We ran DFT (r2SCAN) on c-Zr3N4 in I-43d and found that its unit cell volume is 311.1 Å³, its number of formula units Z is 4 and its volume per atom is 11.11 Å³.